With r2SCAN+rVV10, we obtain for Sc2GeS5 (space group #14) a density of 3.04 g/cm³, an energy above competing phases of 48 meV/atom and a cohesive energy of 4.97 eV/atom.
Calculations on Na2LiUSe4 (space group #69) with r2SCAN shifted to the HSE06 gap yield a calculated onset above band gap of 0.19 eV, an onset of direct absorption at 10 per μm of 2.35 eV, a direct absorption at 589 nm of 2.9 per μm and an efficiency of an ideal solar cell 0.5 μm thick by direct absorption of 23.1 %.
Calculations on Mn3CoAs2 (space group #115) with r2SCAN meta-GGA yield a mean Bader charge (Mn) of 0.77 e, a mean Bader charge (Co) of -0.01 e and a mean Bader charge (As) of -1.16 e.
With r2SCAN + spin-orbit coupling, we obtain for CuTe2Br (space group #14) (remark: The undoped crystal's own electrons and holes change the coefficient by 10 μV/K or more up to 10¹⁸ per cm³ at 600 K and up to 10²⁰ at 900 K, and the second set's often at heavier doping and lower temperature too. Those values, of which some even have their sign reversed, hang on the gap, and on giving electrons and holes the same relaxation time. r2SCAN usually makes a gap too narrow. HSE06 gives these bands a gap of 1.25 eV) a undoped conductivity over relaxation time (600 K) of 0.011 ×10¹⁸ per Ω m s and a undoped conductivity over relaxation time (900 K) of 0.18 ×10¹⁸ per Ω m s.
Calculations on Zr3Ni4Bi4 (space group I-42m) (at 600 K) with r2SCAN meta-GGA yield a cubic forces at classical thermal displacements percent of harmonic of 19, a four phonon percent of heat carrying phonons scattering of 6 and a tunnelling percent of conductivity of 5.
With r2SCAN meta-GGA, we obtain for kotulskite (PdTe) (space group #194) a bulk modulus of 105 GPa.
With r2SCAN+SOC, we obtain for YRhAu2 (space group #139) a density of states within about 0.4 eV of the Fermi level of 0.413 states/eV per atom.
Calculations on Mn4RhPd3 (space group #47) with r2SCAN meta-GGA (remark: metallic, and in good metals electrons carry most of the heat) yield a bulk over shear modulus of 2.06, a longitudinal sound speed of 5.13 km/s, a transverse sound speed of 2.78 km/s, a mean sound speed of 3.11 km/s, a Debye temperature of 379 K and a minimum lattice thermal conductivity of 1.0 W/(m K).
Calculations on MnGaNbO6 (space group P42nm) with r2SCAN+U shifted to the HSE06 gap yield a calculated onset above band gap of 0.86 eV, an onset of direct absorption at 10 per μm of 3.71 eV, a direct absorption at 589 nm of 0.00 per μm and an efficiency of an ideal solar cell 0.5 μm thick by direct absorption of 2.9 %.
Calculations on MgAl3GeN5 (space group #20) with r2SCAN meta-GGA yield a volume of 10.9 Å³/atom.
With r2SCAN+rVV10, we obtain for CrTaAs2 (space group #164) a volume of 17.2 Å³/atom.
With r2SCAN meta-GGA, we obtain for Ba2NdSbO6 (space group #148) (at 300 K) a frequency below which heat is carried in 100 nm grains (50%) of 130 cm-1 and a frequency below which heat is carried in 100 nm grains (90%) of 400 cm-1.
Calculations on Mg5CrS6 (space group C2/m) with r2SCAN shifted to the HSE06 gap yield a calculated onset above band gap of 0.12 eV, an onset of direct absorption at 10 per μm of 4.69 eV, a direct absorption at 589 nm of 0.00 per μm and an efficiency of an ideal solar cell 0.5 μm thick by direct absorption of 6.8 %.
With r2SCAN+rVV10, we obtain for Tl6O2Se (space group #157) a field gradient Vzz (O) of -1.36 ×10²¹ V/m², a field gradient's asymmetry (O) of 0.00, a quadrupole coupling size (O) of 0.839 MHz, a highest NQR line (O) of 0.252 MHz, a field gradient Vzz (Se) of -5.53 ×10²¹ V/m² and a field gradient's asymmetry (Se) of 0.00.
Calculations on C7H5NO4 (space group #2) with r2SCAN+rVV10 shifted to the HSE06 gap yield a refractive index at long wavelengths of 1.81, an electronic permittivity of 3.29, a refractive index at 589 nm of 1.87, a birefringence at long wavelengths of 0.377, a birefringence at 589 nm of 0.433 and a Abbe number of 18.
Calculations on Ra2Ta2O7 (space group #63) with r2SCAN meta-GGA yield a depth of the self-trapped hole's level of 2.55 eV and a hole self-trapping energy of 0.90 eV.
With HSE06+D3, we obtain for In2GaSiSe3 (space group #164) a formation energy of -0.52 eV/atom.
With r2SCAN meta-GGA, we obtain for Li5AuO4 (space group C2/m) an elastic constant (C46) of 27.0 GPa.
With HSE06+BSE, we obtain for SrMgS2O8 (space group R-3) (-1.5% biaxial strain in the (0001) plane) a binding energy of the lowest direct exciton of 1.117 eV, an energy of the lowest bright exciton of 7.142 eV and a refractive index at 589 nm with excitons of 1.699.
Calculations on (C8H12N2)(C2H2O4) (space group #2) with r2SCAN+rVV10 yield a mean electron effective mass of 4.80 m_e.
Calculations on V6MoIr (space group #38) with r2SCAN meta-GGA yield a shear modulus of 74.5 GPa, a Young's modulus of 202 GPa, a Poisson ratio of 0.36, a density of 9.14 g/cm³, a hydrostatic bulk modulus of 235 GPa and a universal anisotropy index of 0.76.
Experiment gives FeBO3 (R-3c) a Néel temperature of 348.35 K (single crystal). With r2SCAN+U, we obtain for FeBO3 (space group #14) a Neel temperature of 267 K, a mean field temperature of 511 K, a Curie Weiss temperature of -560 K, a magnon bandwidth of 53 meV, a fastest magnon speed of 19 km/s and a slowest magnon speed of 4.3 km/s.
Calculations on Ti2Pt2GaSb (space group #122) with r2SCAN meta-GGA yield an energy above hull of 0.0 meV/atom, a cohesive energy of 5.31 eV/atom, a density of 9.99 g/cm³ and a formation energy with spin-orbit coupling of -0.951 eV/atom.
With HSE06 hybrid DFT, we obtain for a Hf–Si defect pair (HfAl–SiAl) in theta-Al2O3 (space group #12) a net spin moment (charge +2) of 0 μB, a net spin moment (charge 0) of 0 μB, a net spin moment (charge -1) of 1 μB and a net spin moment (charge -2) of 0 μB.